Simulation summary

compound; symmetry; theory; result
monoclinic BaPt2Sb2; C2/m; DFT-r2SCAN; "interband contribution to ε2 at 3 eV 8.7; interband contribution to ε2 at 5 eV 8.1"
orthorhombic Y2Rh2Sb; Immm; DFT-r2SCAN; "interband contribution to ε2 at 0.5 eV 21; interband contribution to ε2 at 0.75 eV 32; interband contribution to ε2 at 1 eV 26; interband contribution to ε2 at 1.25 eV 21; interband contribution to ε2 at 1.5 eV 16; interband contribution to ε2 at 2 eV 15"
orthorhombic Sc4PtSnO; Cmcm; DFT-r2SCAN; "interband contribution to ε2 at 3 eV 11; interband contribution to ε2 at 5 eV 8.5"
tetragonal Zr4FePt; I422; DFT-r2SCAN; "interband contribution to ε2 at 3 eV 14; interband contribution to ε2 at 5 eV 10"
orthorhombic NbWNi6; Pmm2; DFT-r2SCAN; "interband contribution to ε2 at 0.5 eV 40; interband contribution to ε2 at 0.75 eV 30; interband contribution to ε2 at 1 eV 36; interband contribution to ε2 at 1.25 eV 36; interband contribution to ε2 at 1.5 eV 36; interband contribution to ε2 at 2 eV 37"
cubic Mg6Ir7Al16; Fm-3m; DFT-r2SCAN; "interband contribution to ε2 at 0.5 eV 84; interband contribution to ε2 at 0.75 eV 54; interband contribution to ε2 at 1 eV 55; interband contribution to ε2 at 1.25 eV 30; interband contribution to ε2 at 1.5 eV 20; interband contribution to ε2 at 2 eV 14"
tetragonal ordered Mg7In0.5Ga0.5; P4/mmm; DFT-r2SCAN; "interband contribution to ε2 at 0.5 eV 101; interband contribution to ε2 at 0.75 eV 86; interband contribution to ε2 at 1 eV 59; interband contribution to ε2 at 1.25 eV 43; interband contribution to ε2 at 1.5 eV 24; interband contribution to ε2 at 2 eV 11"
trigonal Ta2N (ditantalum nitride); P-31m; DFT-r2SCAN; "interband contribution to ε2 at 3 eV 20; interband contribution to ε2 at 5 eV 11"
Y5CoRh4; P4/mmm; DFT-r2SCAN; "interband contribution to ε2 at 0.5 eV 73; interband contribution to ε2 at 0.75 eV 50; interband contribution to ε2 at 1 eV 34; interband contribution to ε2 at 1.25 eV 24; interband contribution to ε2 at 1.5 eV 18; interband contribution to ε2 at 2 eV 11"
tetragonal Ca2Pt4Zn3Ge; P-4m2; DFT-r2SCAN; "interband contribution to ε2 at 3 eV 8.4; interband contribution to ε2 at 5 eV 5.3"
CaRh2Sb2; C2/m; DFT-r2SCAN; "interband contribution to ε2 at 0.5 eV 22; interband contribution to ε2 at 0.75 eV 22; interband contribution to ε2 at 1 eV 18; interband contribution to ε2 at 1.25 eV 14; interband contribution to ε2 at 1.5 eV 14; interband contribution to ε2 at 2 eV 16"
tetragonal HfFe4B2; P4_2/mnm; DFT-r2SCAN; "interband contribution to ε2 at 3 eV 14; interband contribution to ε2 at 5 eV 8.1"
monoclinic Ni8AlGe2; C2/m; DFT-r2SCAN; "interband contribution to ε2 at 3 eV 9.2; interband contribution to ε2 at 5 eV 8.9"
orthorhombic BaSi (barium monosilicide); Cmcm; DFT-r2SCAN; "interband contribution to ε2 at 0.5 eV 11; interband contribution to ε2 at 0.75 eV 11; interband contribution to ε2 at 1 eV 18; interband contribution to ε2 at 1.25 eV 11; interband contribution to ε2 at 1.5 eV 9.5; interband contribution to ε2 at 2 eV 12"
orthorhombic La3Ni2Sn7; Cmmm; DFT-r2SCAN; "interband contribution to ε2 at 0.5 eV 65; interband contribution to ε2 at 0.75 eV 48; interband contribution to ε2 at 1 eV 45; interband contribution to ε2 at 1.25 eV 35; interband contribution to ε2 at 1.5 eV 28; interband contribution to ε2 at 2 eV 19"
tetragonal ordered HgTe0.75S0.25; P-4m2; r2SCAN+rVV10; "interband contribution to ε2 at 0.5 eV 4.4; interband contribution to ε2 at 0.75 eV 4.3; interband contribution to ε2 at 1 eV 4.4; interband contribution to ε2 at 1.25 eV 5.0; interband contribution to ε2 at 1.5 eV 4.9; interband contribution to ε2 at 2 eV 10"
monoclinic La2Ni6ZnGe; C2/m; DFT-r2SCAN; "interband contribution to ε2 at 0.5 eV 71; interband contribution to ε2 at 0.75 eV 53; interband contribution to ε2 at 1 eV 45; interband contribution to ε2 at 1.25 eV 41; interband contribution to ε2 at 1.5 eV 33; interband contribution to ε2 at 2 eV 20"
orthorhombic RbIBr3; Pmmn; r2SCAN+rVV10; "interband contribution to ε2 at 0.5 eV 0.00; interband contribution to ε2 at 0.75 eV 0.00; interband contribution to ε2 at 1 eV 0.11; interband contribution to ε2 at 1.25 eV 0.23; interband contribution to ε2 at 1.5 eV 0.33; interband contribution to ε2 at 2 eV 0.96"
tetragonal Ca2Pd3Al4Si; P-4m2; DFT-r2SCAN; "interband contribution to ε2 at 0.5 eV 91; interband contribution to ε2 at 0.75 eV 55; interband contribution to ε2 at 1 eV 42; interband contribution to ε2 at 1.25 eV 21; interband contribution to ε2 at 1.5 eV 15; interband contribution to ε2 at 2 eV 14"
Sc4IrPd3; P4/mmm; DFT-r2SCAN; "interband contribution to ε2 at 0.5 eV 47; interband contribution to ε2 at 0.75 eV 27; interband contribution to ε2 at 1 eV 22; interband contribution to ε2 at 1.25 eV 13; interband contribution to ε2 at 1.5 eV 9.4; interband contribution to ε2 at 2 eV 7.5"
tetragonal Pt12ZnGa3; P4/mmm; DFT-r2SCAN; "interband contribution to ε2 at 3 eV 15; interband contribution to ε2 at 5 eV 6.1"
BaRhIn5; P4/mmm; DFT-r2SCAN; "interband contribution to ε2 at 3 eV 11; interband contribution to ε2 at 5 eV 4.9"
MgMnGa2; P4/mmm; DFT-r2SCAN; "interband contribution to ε2 at 3 eV 20; interband contribution to ε2 at 5 eV 6.5"
rhombohedral Sc2GeAs; R-3m; DFT-r2SCAN; "interband contribution to ε2 at 3 eV 13; interband contribution to ε2 at 5 eV 7.8"
orthorhombic ordered Hf0.75Zr0.125Ti0.125; Amm2; DFT-r2SCAN; "interband contribution to ε2 at 0.5 eV 18; interband contribution to ε2 at 0.75 eV 37; interband contribution to ε2 at 1 eV 43; interband contribution to ε2 at 1.25 eV 32; interband contribution to ε2 at 1.5 eV 29; interband contribution to ε2 at 2 eV 28"
Au4SnSb3; Imm2; DFT-r2SCAN; "interband contribution to ε2 at 3 eV 10; interband contribution to ε2 at 5 eV 4.8"
PdAg2; C2/m; DFT-r2SCAN; "interband contribution to ε2 at 0.5 eV 26; interband contribution to ε2 at 0.75 eV 15; interband contribution to ε2 at 1 eV 13; interband contribution to ε2 at 1.25 eV 14; interband contribution to ε2 at 1.5 eV 15; interband contribution to ε2 at 2 eV 14"
orthorhombic ScIr6Ga5; Cmmm; DFT-r2SCAN; "interband contribution to ε2 at 3 eV 15; interband contribution to ε2 at 5 eV 9.9"
hexagonal LaPdSb; P6_3/mmc; r2SCAN+rVV10; "interband contribution to ε2 at 3 eV 14; interband contribution to ε2 at 5 eV 8.7"
trigonal ordered Hf2BiAs0.5P0.5; P-3m1; DFT-r2SCAN; "interband contribution to ε2 at 0.5 eV 55; interband contribution to ε2 at 0.75 eV 43; interband contribution to ε2 at 1 eV 34; interband contribution to ε2 at 1.25 eV 28; interband contribution to ε2 at 1.5 eV 23; interband contribution to ε2 at 2 eV 15"
orthorhombic Zr2Zn3Al3; Pmmm; DFT-r2SCAN; "interband contribution to ε2 at 0.5 eV 13; interband contribution to ε2 at 0.75 eV 11; interband contribution to ε2 at 1 eV 12; interband contribution to ε2 at 1.25 eV 14; interband contribution to ε2 at 1.5 eV 15; interband contribution to ε2 at 2 eV 18"
orthorhombic W3CoB4; Pmm2; DFT-r2SCAN; "interband contribution to ε2 at 0.5 eV 47; interband contribution to ε2 at 0.75 eV 49; interband contribution to ε2 at 1 eV 54; interband contribution to ε2 at 1.25 eV 46; interband contribution to ε2 at 1.5 eV 32; interband contribution to ε2 at 2 eV 22"